First-principles data

monoclinic Nb2Ce5O12 (space group C2/m)
functional: r²SCAN+U
energy above hull: 14 meV/atom
density: 6.21 g/cm³

RbNa2PtF8 (space group P2/m)
functional: r2SCAN
energy above hull: 40 meV/atom
cohesive energy: 3.52 eV/atom
density: 4.17 g/cm³
formation energy with spin-orbit coupling: -2.235 eV/atom

trigonal NpNaRbBr6 (space group P-31c)
functional: r²SCAN+U
energy above hull: 6 meV/atom
density: 3.83 g/cm³

rhombohedral Au3Na2RbAs2 (space group R-3m)
functional: r²SCAN+rVV10
energy above hull: 0.0 meV/atom
cohesive energy: 3.06 eV/atom
density: 7.53 g/cm³
formation energy with spin-orbit coupling: -0.480 eV/atom

C21H16N2 (space group P-1)
functional: r²SCAN+rVV10
energy above hull: 196 meV/atom
cohesive energy: 5.32 eV/atom
density: 1.35 g/cm³

monoclinic PuNa2O3 (space group C2/c)
functional: r²SCAN+U
energy above hull: 0.0 meV/atom
density: 6.67 g/cm³

rhombohedral BiCeSe2F2 (space group R-3m)
functional: r2SCAN
energy above hull: 47 meV/atom
cohesive energy: 4.60 eV/atom
density: 6.33 g/cm³
formation energy with spin-orbit coupling: -2.352 eV/atom

monoclinic AgCaP (space group P21/m)
functional: r2SCAN
energy above hull: 7 meV/atom
cohesive energy: 3.65 eV/atom
density: 4.97 g/cm³